Calculated properties

Compound, Symmetry, Functional, Result
PbIn₂UBr₈, No. 2, r2SCAN+U, "Pb 6s electron count per atom (filled states) 2.0; lead 6s band centre (filled states only, valence band top at zero) -7.20 eV; Pb 6p electron count per atom (filled states) 1.3; In 5s electron count per atom (filled states) 1.9; indium 5s band centre (filled states only, valence band top at zero) -2.20 eV; In 5p electron count per atom (filled states) 0.8"
BaTeO3, P21/c, r2SCAN+rVV10, "Ba 5p electron count per atom (filled states) 5.9; barium 5p band centre (filled states only, valence band top at zero) -10.62 eV; Te 5s electron count per atom (filled states) 1.3; tellurium 5s band centre (filled states only, valence band top at zero) -7.75 eV; Te 5p electron count per atom (filled states) 2.0; tellurium 5p band centre (filled states only, valence band top at zero) -3.75 eV"
Cs₂CoF₄, No. 139, r2SCAN+U, "Cs 5p electron count per atom (filled states) 5.9; cesium 5p band centre (filled states only, valence band top at zero) -6.74 eV; Co 3d electron count per atom (filled states) 7.1; cobalt 3d band centre (filled states only, valence band top at zero) -2.21 eV; F 2p electron count per atom (filled states) 5.8; fluorine 2p band centre (filled states only, valence band top at zero) -3.09 eV"
IrAsP, No. 14, DFT-r2SCAN, "P 3p electron count per atom (filled states) 3.4; phosphorus 3p band centre (filled states only, valence band top at zero) -4.11 eV"
TbRhSb, Pnma, DFT-r2SCAN, Sb 5p electron count per atom (filled states) 3.5; occupied Sb 5p band centre relative to EF -3.61 eV
C₁₃H₇Cl₃O₃, No. 2, r2SCAN+rVV10, "C 2p electron count per atom (filled states) 2.6; carbon 2p band centre (filled states only, valence band top at zero) -5.39 eV; H 1s electron count per atom (filled states) 0.7; hydrogen 1s band centre (filled states only, valence band top at zero) -5.98 eV; O 2p electron count per atom (filled states) 4.4; oxygen 2p band centre (filled states only, valence band top at zero) -4.70 eV"
CsBaSiO3(OH), P21, DFT-r2SCAN, "Si 3p electron count per atom (filled states) 0.9; silicon 3p band centre (filled states only, valence band top at zero) -3.35 eV; O 2p electron count per atom (filled states) 5.3; oxygen 2p band centre (filled states only, valence band top at zero) -1.88 eV"
YMoN₃, No. 11, DFT-r2SCAN, "Y 4d electron count per atom (filled states) 1.3; yttrium 4d band centre (filled states only, valence band top at zero) -2.66 eV; Mo 4d electron count per atom (filled states) 3.7; molybdenum 4d band centre (filled states only, valence band top at zero) -3.90 eV; N 2p electron count per atom (filled states) 4.0; nitrogen 2p band centre (filled states only, valence band top at zero) -2.46 eV"
RbKCd₂Br₆, No. 15, r2SCAN+rVV10, "Br 4p electron count per atom (filled states) 5.7; bromine 4p band centre (filled states only, valence band top at zero) -1.11 eV"
Sr2HgO2I2, C2/m, r2SCAN+rVV10, "Hg 5d electron count per atom (filled states) 9.7; mercury 5d band centre (filled states only, valence band top at zero) -5.92 eV; O 2p electron count per atom (filled states) 5.3; oxygen 2p band centre (filled states only, valence band top at zero) -1.76 eV; I 5p electron count per atom (filled states) 5.7; iodine 5p band centre (filled states only, valence band top at zero) -1.51 eV"
ScCo₃Si₇, No. 167, DFT-r2SCAN, Sc 3d electron count per atom (filled states) 2.0; occupied Sc 3d band centre relative to EF -3.30 eV; Co 3d electron count per atom (filled states) 8.1; occupied Co 3d band centre relative to EF -2.83 eV; Si 3p electron count per atom (filled states) 2.8; occupied Si 3p band centre relative to EF -5.38 eV
Sr3GdSb3, Cc, r2SCAN+rVV10, "Gd 5d electron count per atom (filled states) 1.9; Gd 4f electron count per atom (filled states) 7.1; gadolinium 4f band centre (filled states only, valence band top at zero) -5.86 eV; Sb 5s electron count per atom (filled states) 1.7; antimony 5s band centre (filled states only, valence band top at zero) -8.53 eV; Sb 5p electron count per atom (filled states) 4.6"